DFT results

r2SCAN predicts that Ta2BeP (P21/m) has a formation energy relative to the convex hull of 0.0 meV per atom, an E_coh of 6.48 eV/atom, an electronic DOS g(EF) of 0.42 per eV per atom, an unenhanced Sommerfeld coefficient γ of 3.96 mJ/(mol K²), a density of 12.48 g/cm^3 and an E_form (SOC) of -0.708 eV/atom.
r2SCAN gives tetragonal Sc₂MgIr₅B₂ (P4/mbm) a formation energy relative to the convex hull of 0.0 meV per atom, an E_coh of 6.63 eV/atom, an electronic DOS g(EF) of 0.31 per eV per atom, an unenhanced Sommerfeld coefficient γ of 7.3 mJ/(mol K²), a density of 13.45 g/cm^3 and an E_form (SOC) of -0.837 eV/atom.
r2SCAN predicts that hexagonal Ba₃In₃Ga₂ (P6₃/mmc) has a formation energy relative to the convex hull of 69 meV per atom, an E_coh of 2.91 eV/atom, an electronic DOS g(EF) of 0.46 per eV per atom, an unenhanced Sommerfeld coefficient γ of 8.72 mJ/(mol K²) and a density of 5.88 g/cm^3.
r2SCAN predicts that hexagonal CaFe₂Al₉ (P6/mmm) has a formation energy relative to the convex hull of 19 meV per atom, an E_coh of 3.88 eV/atom, an electronic DOS g(EF) of 0.13 per eV per atom, an unenhanced Sommerfeld coefficient γ of 3.8 mJ/(mol K²) and a density of 3.19 g/cm^3.
r2SCAN predicts that orthorhombic Nb₁₄PtSn (Cmmm) has a formation energy relative to the convex hull of 50 meV per atom, an E_coh of 6.32 eV/atom, an electronic DOS g(EF) of 0.90 per eV per atom, an unenhanced Sommerfeld coefficient γ of 34.1 mJ/(mol K²), a density of 9.31 g/cm^3 and an E_form (SOC) of -0.134 eV/atom.
r2SCAN gives tetragonal SrPtSn₃ (I4mm) a formation energy relative to the convex hull of 0.0 meV per atom, an E_coh of 4.10 eV/atom, an electronic DOS g(EF) of 0.33 per eV per atom, an unenhanced Sommerfeld coefficient γ of 3.95 mJ/(mol K²), a density of 8.07 g/cm^3 and an E_form (SOC) of -0.637 eV/atom.
r2SCAN predicts that orthorhombic Co₂B (Pnma) has a formation energy relative to the convex hull of 104 meV per atom, an E_coh of 5.30 eV/atom, an electronic DOS g(EF) of 0.83 per eV per atom, an unenhanced Sommerfeld coefficient γ of 5.85 mJ/(mol K²) and a density of 8.20 g/cm^3. In the lab, Co2B (I4/mcm) shows a Sommerfeld coefficient of 13.401 mJ/(mol K²) and a density of 8100 kg/m³.
r2SCAN gives monoclinic La₃CuGa₃ (C2/m) a formation energy relative to the convex hull of 22 meV per atom, an E_coh of 4.05 eV/atom, an electronic DOS g(EF) of 0.55 per eV per atom, an unenhanced Sommerfeld coefficient γ of 9.10 mJ/(mol K²) and a density of 6.46 g/cm^3.
r2SCAN predicts that monoclinic Ca₃Ni₂As₄ (C2/m) has a formation energy relative to the convex hull of 78 meV per atom, an E_coh of 3.90 eV/atom, an electronic DOS g(EF) of 0.40 per eV per atom, an unenhanced Sommerfeld coefficient γ of 8.37 mJ/(mol K²) and a density of 4.91 g/cm^3.
r2SCAN gives rhombohedral Ti₂N (R-3m) a formation energy relative to the convex hull of 77 meV per atom, an E_coh of 6.10 eV/atom, an electronic DOS g(EF) of 0.41 per eV per atom, an unenhanced Sommerfeld coefficient γ of 2.88 mJ/(mol K²) and a density of 4.87 g/cm^3. Experiment gives Ti2N (P42/mnm) a density of 4.913 g/cm³ (X-ray density).
r2SCAN gives Ca2Ir2In3 (C2/m) a formation energy relative to the convex hull of 36 meV per atom, an E_coh of 4.19 eV/atom, an electronic DOS g(EF) of 0.44 per eV per atom, an unenhanced Sommerfeld coefficient γ of 7.28 mJ/(mol K²), a density of 8.62 g/cm^3 and an E_form (SOC) of -0.516 eV/atom.
r2SCAN+rVV10 gives orthorhombic NiHfTe₂ (Cmce) a formation energy relative to the convex hull of 77 meV per atom, an E_coh of 4.88 eV/atom, an electronic DOS g(EF) of 0.17 per eV per atom, an unenhanced Sommerfeld coefficient γ of 1.64 mJ/(mol K²), a density of 8.39 g/cm^3 and an E_form (SOC) of -0.729 eV/atom.
r2SCAN gives Ti3SiC2 (P63/mmc) a formation energy relative to the convex hull of 0.0 meV per atom, an E_coh of 6.59 eV/atom, an electronic DOS g(EF) of 0.36 per eV per atom, an unenhanced Sommerfeld coefficient γ of 5.04 mJ/(mol K²) and a density of 4.51 g/cm^3. Experiment gives Ti3SiC2 (P63/mmc) a Sommerfeld coefficient of 5.208 mJ/(mol K²) and a density of 4.52 g/cm³ (theoretical (X-ray) density).
r2SCAN+rVV10 gives monoclinic GeAsTe₃ (P2₁/m) a formation energy relative to the convex hull of 52 meV per atom, an E_coh of 2.91 eV/atom, an electronic DOS g(EF) of 0.35 per eV per atom, an unenhanced Sommerfeld coefficient γ of 4.10 mJ/(mol K²), a density of 6.15 g/cm^3 and an E_form (SOC) of 0.023 eV/atom.
r2SCAN gives Ca2AuGa3 (Pmm2) a formation energy relative to the convex hull of 24 meV per atom, an E_coh of 3.35 eV/atom, an electronic DOS g(EF) of 0.37 per eV per atom, an unenhanced Sommerfeld coefficient γ of 5.22 mJ/(mol K²), a density of 6.15 g/cm^3 and an E_form (SOC) of -0.674 eV/atom.
r2SCAN gives TiZnGa (P-6m2) a formation energy relative to the convex hull of 40 meV per atom, an E_coh of 3.38 eV/atom, an electronic DOS g(EF) of 0.37 per eV per atom, an unenhanced Sommerfeld coefficient γ of 2.64 mJ/(mol K²) and a density of 6.73 g/cm^3.
r2SCAN predicts that orthorhombic Sr₃Pd₂Zn (Pnma) has a formation energy relative to the convex hull of 10 meV per atom, an E_coh of 3.02 eV/atom, an electronic DOS g(EF) of 0.51 per eV per atom, an unenhanced Sommerfeld coefficient γ of 7.26 mJ/(mol K²) and a density of 5.18 g/cm^3.
r2SCAN predicts that trigonal Li₂Mg₆Au (P-3m1) has a formation energy relative to the convex hull of 20 meV per atom, an E_coh of 2.09 eV/atom, an electronic DOS g(EF) of 0.29 per eV per atom, an unenhanced Sommerfeld coefficient γ of 6.21 mJ/(mol K²), a density of 3.37 g/cm^3 and an E_form (SOC) of -0.223 eV/atom.
r2SCAN predicts that rhombohedral TiNb₃Fe₈ (R3m) has a formation energy relative to the convex hull of 10 meV per atom, an E_coh of 5.17 eV/atom, an electronic DOS g(EF) of 0.88 per eV per atom, an unenhanced Sommerfeld coefficient γ of 24.8 mJ/(mol K²) and a density of 7.90 g/cm^3.
r2SCAN predicts that monoclinic Ca₂Pt₂Ga (C2/c) has a formation energy relative to the convex hull of 0.0 meV per atom, an E_coh of 4.73 eV/atom, an electronic DOS g(EF) of 0.30 per eV per atom, an unenhanced Sommerfeld coefficient γ of 3.55 mJ/(mol K²), a density of 8.50 g/cm^3 and an E_form (SOC) of -1.025 eV/atom.
r2SCAN predicts that orthorhombic La₂RuZn (Amm2) has a formation energy relative to the convex hull of 122 meV per atom, an E_coh of 4.17 eV/atom, an electronic DOS g(EF) of 0.77 per eV per atom, an unenhanced Sommerfeld coefficient γ of 7.28 mJ/(mol K²) and a density of 7.14 g/cm^3.
r2SCAN+rVV10 gives trigonal Sb₂Br₉ (P-3m1) a formation energy relative to the convex hull of 125 meV per atom, an E_coh of 2.08 eV/atom, an electronic DOS g(EF) of 0.27 per eV per atom, an unenhanced Sommerfeld coefficient γ of 7.0 mJ/(mol K²), a density of 3.62 g/cm^3 and an E_form (SOC) of -0.357 eV/atom.
r2SCAN gives monoclinic Ni₂Pt₂Zn₃ (C2/m) a formation energy relative to the convex hull of 95 meV per atom, an E_coh of 3.93 eV/atom, an electronic DOS g(EF) of 0.55 per eV per atom, an unenhanced Sommerfeld coefficient γ of 9.03 mJ/(mol K²), a density of 12.82 g/cm^3 and an E_form (SOC) of -0.330 eV/atom.
r2SCAN predicts that HfRuSi (P-62m) has a formation energy relative to the convex hull of 12 meV per atom, an E_coh of 6.76 eV/atom, an electronic DOS g(EF) of 0.38 per eV per atom, an unenhanced Sommerfeld coefficient γ of 2.73 mJ/(mol K²), a density of 10.98 g/cm^3 and an E_form (SOC) of -0.984 eV/atom.
r2SCAN predicts that tetragonal Mn₂CoPt (P4/mmm) has a formation energy relative to the convex hull of 48 meV per atom, an E_coh of 4.64 eV/atom, an electronic DOS g(EF) of 0.44 per eV per atom, an unenhanced Sommerfeld coefficient γ of 4.12 mJ/(mol K²), a density of 11.36 g/cm^3 and an E_form (SOC) of -0.418 eV/atom.
r2SCAN gives Sc5AsP4 (I4/m) a formation energy relative to the convex hull of 4 meV per atom, an E_coh of 5.32 eV/atom, an electronic DOS g(EF) of 0.10 per eV per atom, an unenhanced Sommerfeld coefficient γ of 2.4 mJ/(mol K²) and a density of 3.67 g/cm^3.
r2SCAN+rVV10 predicts that In3SbTe2 (I4/mmm) has a formation energy relative to the convex hull of 51 meV per atom, an E_coh of 2.93 eV/atom, an electronic DOS g(EF) of 0.29 per eV per atom, an unenhanced Sommerfeld coefficient γ of 4.14 mJ/(mol K²), a density of 6.93 g/cm^3 and an E_form (SOC) of -0.305 eV/atom.
r2SCAN gives orthorhombic CrFe₆B₂ (Immm) a formation energy relative to the convex hull of 161 meV per atom, an E_coh of 4.89 eV/atom, an electronic DOS g(EF) of 0.61 per eV per atom, an unenhanced Sommerfeld coefficient γ of 12.87 mJ/(mol K²) and a density of 7.38 g/cm^3.
r2SCAN predicts that tetragonal TaMn₂Pt₃ (P4/mmm) has a formation energy relative to the convex hull of 6 meV per atom, an E_coh of 5.97 eV/atom, an electronic DOS g(EF) of 0.23 per eV per atom, an unenhanced Sommerfeld coefficient γ of 3.30 mJ/(mol K²), a density of 15.94 g/cm^3 and an E_form (SOC) of -0.715 eV/atom.
r2SCAN predicts that tetragonal IrAl₄Ge (I4₁/amd) has a formation energy relative to the convex hull of 0.0 meV per atom, an E_coh of 4.75 eV/atom, an electronic DOS g(EF) of 0.29 per eV per atom, an unenhanced Sommerfeld coefficient γ of 4.08 mJ/(mol K²), a density of 5.85 g/cm^3 and an E_form (SOC) of -0.515 eV/atom.
r2SCAN+rVV10 gives Y2SeI2 (R-3m) a formation energy relative to the convex hull of 0.0 meV per atom, an E_coh of 4.61 eV/atom, an electronic DOS g(EF) of 0.32 per eV per atom, an unenhanced Sommerfeld coefficient γ of 3.80 mJ/(mol K²), a density of 5.43 g/cm^3 and an E_form (SOC) of -1.743 eV/atom.
r2SCAN gives tetragonal Ba₂AuZn (P4/mmm) a formation energy relative to the convex hull of 50 meV per atom, an E_coh of 2.69 eV/atom, an electronic DOS g(EF) of 1.10 per eV per atom, an unenhanced Sommerfeld coefficient γ of 10.36 mJ/(mol K²), a density of 6.80 g/cm^3 and an E_form (SOC) of -0.442 eV/atom.